DFT results

Ti₂Mg₄SiGeO₁₂ in R3 by GGA-PBE -> volume of the unit cell (hexagonal axes) 602.1 Å³, number of atoms in the cell 60, volume per atom 10.04 Å³
HgSrKAs in F4̄3m by PET-MAD-S 1.6 (machine-learned potential) -> unit-cell volume (Z = 4) 476.2 Å³
SrMg2As2O8 in R-3 by HSE -> cell volume (hexagonal axes, 39 atoms) 483.8 Å³, volume per atom 12.41 Å³
ZnNiCoZr in I4̄m2 by r²SCAN -> cell volume (Z = 2) 109.0 Å³
TiZrIn₂ in P4mm by GGA-PBEsol -> cell volume V 84.19 Å³, number of formula units Z 1
Cr6In6P2N in C2/m by GGA-PBEsol -> volume of the unit cell (Z = 2) 496.8 Å³
BiLa₂O₄Cl in P4mm by r²SCAN -> cell volume 149.5 Å³, number of atoms in the cell 8
Ru₂Mo₃V₄ in P3̄m1 by SOGGA -> unit cell volume (Z = 1) 123.0 Å³
HfNbZr2S8 in C222 by GGA-PBE -> unit-cell volume 545.9 Å³, number of formula units Z 2
OsHf₃Si₃ in Cmcm by r²SCAN -> conventional cell volume (Z = 4) 461.2 Å³
Ga₃In₂N₅ in R3m by r²SCAN -> volume of the conventional unit cell (hexagonal axes) 392.5 Å³, number of atoms in the cell 30
VK₃O₄ in I4̄2m by r²SCAN+D3 -> volume of the conventional unit cell (Z = 2) 290.1 Å³, volume per atom 18.13 Å³